Simulation summary

orthorhombic TlBa2Cu2CmO7 in Pmm2, No. 25 by r2SCAN meta-GGA => n-type DOS effective mass 2.6 m0, electron effective density of states (Nc) at 300 K 1e+20 per cm³, separation between the lowest conduction band and the next one of the same spin 0.00 eV, effective mass of holes 3.9 m0, mdh* 4.4 m0, effective DOS Nv (T = 300 K) 2.3e+20 per cm³
tetragonal Br8In2NaRb in I-4m2, No. 119 by r²SCAN+rVV10 => n-type DOS effective mass 0.43 m0, electron effective density of states (Nc) at 300 K 7e+18 per cm³, energy separation to the next conduction band 0.96 eV, effective mass of holes 5.1 m0, mdh* 13 m0, effective DOS Nv (T = 300 K) 1.2e+21 per cm³
trigonal Ca2F9PbRb3 in P-3m1, No. 164 by r2SCAN meta-GGA => n-type DOS effective mass 1.6 m0, electron effective density of states (Nc) at 300 K 4.9e+19 per cm³, energy separation to the next conduction band 0.36 eV, effective mass of holes 19 m0, mdh* 17 m0, effective DOS Nv (T = 300 K) 1.7e+21 per cm³
Zn2VO(PO4)2 in I4cm by r²SCAN+U => n-type DOS effective mass 20 m0, electron effective density of states (Nc) at 300 K 2.3e+21 per cm³, separation between the lowest conduction band and the next one of the same spin 0.00 eV, mdh* 31 m0, effective DOS Nv (T = 300 K) 4.3e+21 per cm³, valence-band separation Ev1 − Ev2 within the VBM spin channel 1.20 eV
orthorhombic Al2NdO6Pm in Imm2, No. 44 by r2SCAN meta-GGA => n-type DOS effective mass 0.58 m0, electron effective density of states (Nc) at 300 K 1.1e+19 per cm³, energy separation to the next conduction band 0.98 eV, effective mass of holes 1.8 m0, mdh* 3.9 m0, effective DOS Nv (T = 300 K) 2e+20 per cm³
monoclinic Li2S4ScY in P2/m, No. 10 by r2SCAN meta-GGA => n-type DOS effective mass 0.87 m0, electron effective density of states (Nc) at 300 K 2e+19 per cm³, energy separation to the next conduction band 0.08 eV, effective mass of holes 0.96 m0, mdh* 2.7 m0, effective DOS Nv (T = 300 K) 1.1e+20 per cm³
Na2Cu2Si4O11·2H2O in P-1 by r2SCAN meta-GGA => n-type DOS effective mass 21 m0, electron effective density of states (Nc) at 300 K 2.5e+21 per cm³, separation between the lowest conduction band and the next one of the same spin 0.11 eV, effective mass of holes 17 m0, mdh* 16 m0, effective DOS Nv (T = 300 K) 1.5e+21 per cm³
orthorhombic CoCs2LiO4 in Fddd, No. 70 by r²SCAN+U => n-type DOS effective mass 12 m0, electron effective density of states (Nc) at 300 K 1.1e+21 per cm³, separation between the lowest conduction band and the next one of the same spin 0.00 eV, effective mass of holes 17 m0, mdh* 12 m0, effective DOS Nv (T = 300 K) 1.1e+21 per cm³
monoclinic C2H6O2N4 in P21/c, No. 14 by r²SCAN+rVV10 => n-type DOS effective mass 3.2 m0, electron effective density of states (Nc) at 300 K 1.4e+20 per cm³, energy separation to the next conduction band 0.00 eV, effective mass of holes 6.5 m0, mdh* 13 m0, effective DOS Nv (T = 300 K) 1.2e+21 per cm³
cubic Cl6PdTl2 in Fm-3m, No. 225 by r²SCAN+rVV10 => n-type DOS effective mass 1.3 m0, electron effective density of states (Nc) at 300 K 3.5e+19 per cm³, energy separation to the next conduction band 0.87 eV, effective mass of holes 2.2 m0, mdh* 12 m0, effective DOS Nv (T = 300 K) 1e+21 per cm³
orthorhombic MnO4SiZn in Cmcm, No. 63 by r²SCAN+U => n-type DOS effective mass 0.38 m0, electron effective density of states (Nc) at 300 K 5.8e+18 per cm³, separation between the lowest conduction band and the next one of the same spin 2.60 eV, effective mass of holes 2.0 m0, mdh* 3.7 m0, effective DOS Nv (T = 300 K) 1.8e+20 per cm³
triclinic Ag2Br6LiPd in P1, No. 1 by r²SCAN+rVV10 => n-type DOS effective mass 2.6 m0, electron effective density of states (Nc) at 300 K 1.1e+20 per cm³, separation between the lowest conduction band and the next one of the same spin 0.13 eV, effective mass of holes 4.1 m0, mdh* 5.0 m0, effective DOS Nv (T = 300 K) 2.8e+20 per cm³
orthorhombic FeMg30MnO32 in Pmmm, No. 47 by r²SCAN+U => n-type DOS effective mass 19 m0, electron effective density of states (Nc) at 300 K 2.1e+21 per cm³, separation between the lowest conduction band and the next one of the same spin 0.00 eV, separation between the spin-up and spin-down conduction band minima 0.10 eV, mdh* 13 m0, effective DOS Nv (T = 300 K) 1.2e+21 per cm³
cubic Cl6Cs2IrRb in Fm-3m, No. 225 by r²SCAN+rVV10 => n-type DOS effective mass 2.2 m0, electron effective density of states (Nc) at 300 K 8.1e+19 per cm³, energy separation to the next conduction band 0.21 eV, effective mass of holes 5.1 m0, mdh* 16 m0, effective DOS Nv (T = 300 K) 1.6e+21 per cm³
monoclinic AgF6K3 in P21/c, No. 14 by r2SCAN meta-GGA => n-type DOS effective mass 9.6 m0, electron effective density of states (Nc) at 300 K 7.5e+20 per cm³, separation between the lowest conduction band and the next one of the same spin 0.00 eV, separation between the spin-up and spin-down conduction band minima 4.44 eV, effective mass of holes 13 m0, mdh* 14 m0
orthorhombic BaCa2MoN4 in Pmn21, No. 31 by r2SCAN meta-GGA => n-type DOS effective mass 2.3 m0, electron effective density of states (Nc) at 300 K 8.8e+19 per cm³, energy separation to the next conduction band 0.05 eV, effective mass of holes 2.2 m0, mdh* 4.0 m0, effective DOS Nv (T = 300 K) 2e+20 per cm³
monoclinic C16H21BrO in P21, No. 4 by r²SCAN+rVV10 => n-type DOS effective mass 8.4 m0, electron effective density of states (Nc) at 300 K 6.1e+20 per cm³, energy separation to the next conduction band 0.01 eV, effective mass of holes 4.9 m0, mdh* 5.2 m0, effective DOS Nv (T = 300 K) 3e+20 per cm³
triclinic C26H30N12O8 in P-1, No. 2 by r²SCAN+rVV10 => n-type DOS effective mass 3.6 m0, electron effective density of states (Nc) at 300 K 1.7e+20 per cm³, energy separation to the next conduction band 0.00 eV, effective mass of holes 16 m0, mdh* 8.7 m0, effective DOS Nv (T = 300 K) 6.4e+20 per cm³
monoclinic CeCs2Pr2Se6 in C2/m, No. 12 by r²SCAN+rVV10 => n-type DOS effective mass 31 m0, electron effective density of states (Nc) at 300 K 4.3e+21 per cm³, energy separation to the next conduction band 0.15 eV, effective mass of holes 1.7 m0, mdh* 4.1 m0, effective DOS Nv (T = 300 K) 2.1e+20 per cm³
C10H18N8NiO2 in P-1 by r²SCAN+rVV10 => n-type DOS effective mass 3.4 m0, electron effective density of states (Nc) at 300 K 1.6e+20 per cm³, energy separation to the next conduction band 0.72 eV, effective mass of holes 6.4 m0, mdh* 9.6 m0, effective DOS Nv (T = 300 K) 7.4e+20 per cm³
LiHgRhF6 in P-31c by r2SCAN meta-GGA => n-type DOS effective mass 5.2 m0, electron effective density of states (Nc) at 300 K 3e+20 per cm³, energy separation to the next conduction band 0.40 eV, effective mass of holes 9.9 m0, mdh* 17 m0, effective DOS Nv (T = 300 K) 1.7e+21 per cm³
tetragonal AlAu2GaSe4 in I-4, No. 82 by r²SCAN+rVV10 => n-type DOS effective mass 0.049 m0, electron effective density of states (Nc) at 300 K 2.7e+17 per cm³, energy separation to the next conduction band 2.15 eV, effective mass of holes 0.40 m0, mdh* 0.58 m0, effective DOS Nv (T = 300 K) 1.1e+19 per cm³
triclinic BiInO8Ta2 in P-1, No. 2 by r2SCAN meta-GGA => n-type DOS effective mass 5.9 m0, electron effective density of states (Nc) at 300 K 3.6e+20 per cm³, energy separation to the next conduction band 0.05 eV, effective mass of holes 6.1 m0, mdh* 10 m0, effective DOS Nv (T = 300 K) 7.9e+20 per cm³
ilmenite-type O3SnZn by r2SCAN meta-GGA => n-type DOS effective mass 0.23 m0, electron effective density of states (Nc) at 300 K 2.7e+18 per cm³, energy separation to the next conduction band 3.98 eV, effective mass of holes 3.5 m0, mdh* 12 m0, effective DOS Nv (T = 300 K) 1.1e+21 per cm³
monoclinic Ag3O8P2Rh in C2/m, No. 12 by r2SCAN meta-GGA => n-type DOS effective mass 0.61 m0, electron effective density of states (Nc) at 300 K 1.2e+19 per cm³, energy separation to the next conduction band 0.34 eV, effective mass of holes 3.0 m0, mdh* 3.9 m0, effective DOS Nv (T = 300 K) 1.9e+20 per cm³
trigonal F6HgScTl in P312, No. 149 by r2SCAN meta-GGA => n-type DOS effective mass 1.0 m0, electron effective density of states (Nc) at 300 K 2.6e+19 per cm³, energy separation to the next conduction band 2.65 eV, effective mass of holes 2.0 m0, mdh* 3.0 m0, effective DOS Nv (T = 300 K) 1.3e+20 per cm³
monoclinic NpO6Sb2 in C2/m, No. 12 by r²SCAN+rVV10 => n-type DOS effective mass 29 m0, electron effective density of states (Nc) at 300 K 3.8e+21 per cm³, separation between the lowest conduction band and the next one of the same spin 0.26 eV, effective mass of holes 1.2 m0, in-plane hole mass 1.2 m0, mdh* 1.3 m0
monoclinic Ac2S6Tl2U in C2/m, No. 12 by r²SCAN+rVV10 => n-type DOS effective mass 6.3 m0, electron effective density of states (Nc) at 300 K 4e+20 per cm³, separation between the lowest conduction band and the next one of the same spin 0.21 eV, effective mass of holes 30 m0, mdh* 13 m0, effective DOS Nv (T = 300 K) 1.2e+21 per cm³
ilmenite-type GeO3Zn by r2SCAN meta-GGA => n-type DOS effective mass 0.26 m0, electron effective density of states (Nc) at 300 K 3.3e+18 per cm³, energy separation to the next conduction band 3.65 eV, effective mass of holes 3.0 m0, mdh* 11 m0, effective DOS Nv (T = 300 K) 9e+20 per cm³
triclinic C14H10O10 in P-1, No. 2 by r²SCAN+rVV10 => n-type DOS effective mass 3.0 m0, electron effective density of states (Nc) at 300 K 1.3e+20 per cm³, energy separation to the next conduction band 0.86 eV, effective mass of holes 4.4 m0, mdh* 6.9 m0, effective DOS Nv (T = 300 K) 4.5e+20 per cm³
RbScGeTe3 in P21/m by r²SCAN+rVV10 => n-type DOS effective mass 1.3 m0, electron effective density of states (Nc) at 300 K 3.9e+19 per cm³, energy separation to the next conduction band 0.24 eV, effective mass of holes 1.2 m0, mdh* 3.2 m0, effective DOS Nv (T = 300 K) 1.4e+20 per cm³
trigonal F6HgNiSr in P-31c, No. 163 by r²SCAN+U => n-type DOS effective mass 0.51 m0, electron effective density of states (Nc) at 300 K 9.3e+18 per cm³, separation between the lowest conduction band and the next one of the same spin 0.63 eV, separation between the spin-up and spin-down conduction band minima 0.04 eV, effective mass of holes 43 m0, mdh* 26 m0